## orthorhombic K₂Sr₄Ti₅O₁₄Cl₂ [Fmm2]
r2SCAN+rVV10 results
total magnetic moment per formula unit: 0.00 μ_B